Simulation summary

Task: estimate the r²SCAN result for Ag$_5$Au$_4$ [I4/mmm].
Answer: ΔE$_{hull}$ 9 meV per atom, cohesion energy 3.18 eV per atom, N(E$_F$) 0.26 per eV per atom, bare linear specific-heat coefficient γ$_b$ 5.58 mJ/(mol K²), ρ 14.1 g/cm³ and E$_{form}$ (SOC) -0.063 eV per atom